{"formula": "CuNi₅Ti₆", "sg": "P1̄", "xc": "r²SCAN", "distance to the convex hull [meV atom⁻¹]": 35, "cohesive energy [eV atom⁻¹]": 4.93, "DOS(EF) [per eV per atom]": 0.78, "unenhanced Sommerfeld coefficient γ [mJ/(mol K²)]": 22.0, "volumetric mass density [g/cm3]": 6.58}
{"formula": "Pd₂Ni₆LaCaB₂", "sg": "P6/mmm", "xc": "r²SCAN", "distance to the convex hull [meV atom⁻¹]": 42, "cohesive energy [eV atom⁻¹]": 4.98, "DOS(EF) [per eV per atom]": 0.34, "unenhanced Sommerfeld coefficient γ [mJ/(mol K²)]": 9.7, "volumetric mass density [g/cm3]": 7.87}
{"formula": "TaMnIrZn", "sg": "I-4m2", "xc": "r²SCAN", "distance to the convex hull [meV atom⁻¹]": 61, "cohesive energy [eV atom⁻¹]": 5.30, "DOS(EF) [per eV per atom]": 0.10, "unenhanced Sommerfeld coefficient γ [mJ/(mol K²)]": 0.96, "volumetric mass density [g/cm3]": 13.81, "formation energy per atom including spin-orbit coupling [eV atom⁻¹]": -0.357}
{"formula": "MnCr₄", "sg": "C2/m", "xc": "r²SCAN", "distance to the convex hull [meV atom⁻¹]": 48, "cohesive energy [eV atom⁻¹]": 3.39, "DOS(EF) [per eV per atom]": 0.76, "unenhanced Sommerfeld coefficient γ [mJ/(mol K²)]": 8.95, "volumetric mass density [g/cm3]": 6.48}
{"formula": "Y₅SrS₆", "sg": "C2/m", "xc": "r²SCAN", "distance to the convex hull [meV atom⁻¹]": 27, "cohesive energy [eV atom⁻¹]": 5.61, "DOS(EF) [per eV per atom]": 0.40, "unenhanced Sommerfeld coefficient γ [mJ/(mol K²)]": 11.3, "volumetric mass density [g/cm3]": 4.58}
{"formula": "ZnRh₃Ti₄", "sg": "P4/mmm", "xc": "r²SCAN", "distance to the convex hull [meV atom⁻¹]": 73, "cohesive energy [eV atom⁻¹]": 5.21, "DOS(EF) [per eV per atom]": 0.83, "unenhanced Sommerfeld coefficient γ [mJ/(mol K²)]": 15.60, "volumetric mass density [g/cm3]": 7.84}
{"formula": "SrNi4Ge4", "sg": "I4/m", "xc": "r²SCAN", "distance to the convex hull [meV atom⁻¹]": 92, "cohesive energy [eV atom⁻¹]": 4.31, "DOS(EF) [per eV per atom]": 0.16, "unenhanced Sommerfeld coefficient γ [mJ/(mol K²)]": 3.42, "volumetric mass density [g/cm3]": 6.84}
{"formula": "NiFeLaSi₂", "sg": "I4̄m2", "xc": "r²SCAN", "distance to the convex hull [meV atom⁻¹]": 34, "cohesive energy [eV atom⁻¹]": 5.15, "DOS(EF) [per eV per atom]": 0.77, "unenhanced Sommerfeld coefficient γ [mJ/(mol K²)]": 9.10, "volumetric mass density [g/cm3]": 6.17}
{"formula": "Ir₄MgSr₂Ge₃", "sg": "P4̄m2", "xc": "r²SCAN", "distance to the convex hull [meV atom⁻¹]": 11, "cohesive energy [eV atom⁻¹]": 5.18, "DOS(EF) [per eV per atom]": 0.35, "unenhanced Sommerfeld coefficient γ [mJ/(mol K²)]": 8.2, "volumetric mass density [g/cm3]": 10.39, "formation energy per atom including spin-orbit coupling [eV atom⁻¹]": -0.613}
{"formula": "CoNi3Ga4", "sg": "I4/mmm", "xc": "r²SCAN", "distance to the convex hull [meV atom⁻¹]": 46, "cohesive energy [eV atom⁻¹]": 4.08, "DOS(EF) [per eV per atom]": 0.31, "unenhanced Sommerfeld coefficient γ [mJ/(mol K²)]": 5.84, "volumetric mass density [g/cm3]": 8.93}
{"formula": "Tl2ScPaTe4", "sg": "P2/m", "xc": "r²SCAN+rVV10", "distance to the convex hull [meV atom⁻¹]": 37, "cohesive energy [eV atom⁻¹]": 4.12, "DOS(EF) [per eV per atom]": 0.33, "unenhanced Sommerfeld coefficient γ [mJ/(mol K²)]": 6.32, "volumetric mass density [g/cm3]": 7.56, "formation energy per atom including spin-orbit coupling [eV atom⁻¹]": -0.859}
{"formula": "Zn₁₁AgY", "sg": "C2/m", "xc": "r²SCAN", "distance to the convex hull [meV atom⁻¹]": 28, "cohesive energy [eV atom⁻¹]": 1.98, "DOS(EF) [per eV per atom]": 0.24, "unenhanced Sommerfeld coefficient γ [mJ/(mol K²)]": 7.5, "volumetric mass density [g/cm3]": 7.56}
{"formula": "Ni3Pd3Se8", "sg": "R-3m", "xc": "r²SCAN", "distance to the convex hull [meV atom⁻¹]": 32, "cohesive energy [eV atom⁻¹]": 3.65, "DOS(EF) [per eV per atom]": 0.54, "unenhanced Sommerfeld coefficient γ [mJ/(mol K²)]": 17.6, "volumetric mass density [g/cm3]": 6.97}
{"formula": "Sn₄Rh₃NiSr₂", "sg": "P4̄m2", "xc": "r²SCAN", "distance to the convex hull [meV atom⁻¹]": 36, "cohesive energy [eV atom⁻¹]": 4.34, "DOS(EF) [per eV per atom]": 0.67, "unenhanced Sommerfeld coefficient γ [mJ/(mol K²)]": 15.8, "volumetric mass density [g/cm3]": 7.67, "formation energy per atom including spin-orbit coupling [eV atom⁻¹]": -0.582}
{"formula": "RhGa2", "sg": "Pnma", "xc": "r²SCAN", "distance to the convex hull [meV atom⁻¹]": 0.0, "cohesive energy [eV atom⁻¹]": 4.28, "DOS(EF) [per eV per atom]": 0.18, "unenhanced Sommerfeld coefficient γ [mJ/(mol K²)]": 1.26, "volumetric mass density [g/cm3]": 9.00}
{"formula": "CeTe2S", "sg": "Cmcm", "xc": "r²SCAN+rVV10", "distance to the convex hull [meV atom⁻¹]": 0.0, "cohesive energy [eV atom⁻¹]": 4.51, "DOS(EF) [per eV per atom]": 0.24, "unenhanced Sommerfeld coefficient γ [mJ/(mol K²)]": 2.28, "volumetric mass density [g/cm3]": 6.31, "formation energy per atom including spin-orbit coupling [eV atom⁻¹]": -1.395}
{"formula": "InRhHo", "sg": "P6̄2m", "xc": "r²SCAN", "distance to the convex hull [meV atom⁻¹]": 7, "DOS(EF) [per eV per atom]": 0.58, "unenhanced Sommerfeld coefficient γ [mJ/(mol K²)]": 4.08, "volumetric mass density [g/cm3]": 10.2}
{"formula": "IrSr₂", "sg": "Fm3̄m", "xc": "r²SCAN", "distance to the convex hull [meV atom⁻¹]": 156, "cohesive energy [eV atom⁻¹]": 3.68, "DOS(EF) [per eV per atom]": 1.02, "unenhanced Sommerfeld coefficient γ [mJ/(mol K²)]": 7.23, "volumetric mass density [g/cm3]": 6.51, "formation energy per atom including spin-orbit coupling [eV atom⁻¹]": -0.065}
{"formula": "La₃CO₂", "sg": "P3̄m1", "xc": "r²SCAN", "distance to the convex hull [meV atom⁻¹]": 37, "cohesive energy [eV atom⁻¹]": 6.31, "DOS(EF) [per eV per atom]": 0.24, "unenhanced Sommerfeld coefficient γ [mJ/(mol K²)]": 3.42, "volumetric mass density [g/cm3]": 6.83}
{"formula": "Ga₂Sr₄Si₅", "sg": "P2/m", "xc": "r²SCAN", "distance to the convex hull [meV atom⁻¹]": 114, "cohesive energy [eV atom⁻¹]": 3.69, "DOS(EF) [per eV per atom]": 0.32, "unenhanced Sommerfeld coefficient γ [mJ/(mol K²)]": 8.4, "volumetric mass density [g/cm3]": 3.82}
{"formula": "In₂CuIr₂FeTi₂", "sg": "P4̄m2", "xc": "r²SCAN", "distance to the convex hull [meV atom⁻¹]": 94, "cohesive energy [eV atom⁻¹]": 5.03, "DOS(EF) [per eV per atom]": 0.54, "unenhanced Sommerfeld coefficient γ [mJ/(mol K²)]": 10.16, "volumetric mass density [g/cm3]": 11.19, "formation energy per atom including spin-orbit coupling [eV atom⁻¹]": -0.407}
{"formula": "HfNa₂RbCl₈", "sg": "P2/m", "xc": "r²SCAN+rVV10", "distance to the convex hull [meV atom⁻¹]": 92, "cohesive energy [eV atom⁻¹]": 3.68, "DOS(EF) [per eV per atom]": 0.05, "unenhanced Sommerfeld coefficient γ [mJ/(mol K²)]": 1.3, "volumetric mass density [g/cm3]": 2.98, "formation energy per atom including spin-orbit coupling [eV atom⁻¹]": -1.991}
{"formula": "MgAu8", "sg": "I4/mmm", "xc": "r²SCAN", "distance to the convex hull [meV atom⁻¹]": 3, "cohesive energy [eV atom⁻¹]": 3.42, "DOS(EF) [per eV per atom]": 0.32, "unenhanced Sommerfeld coefficient γ [mJ/(mol K²)]": 6.75, "volumetric mass density [g/cm3]": 16.94, "formation energy per atom including spin-orbit coupling [eV atom⁻¹]": -0.187}
{"formula": "Ga₃Pt₄CaBa₂", "sg": "P4̄m2", "xc": "r²SCAN", "distance to the convex hull [meV atom⁻¹]": 87, "cohesive energy [eV atom⁻¹]": 4.61, "DOS(EF) [per eV per atom]": 0.51, "unenhanced Sommerfeld coefficient γ [mJ/(mol K²)]": 12.1, "volumetric mass density [g/cm3]": 9.69, "formation energy per atom including spin-orbit coupling [eV atom⁻¹]": -0.836}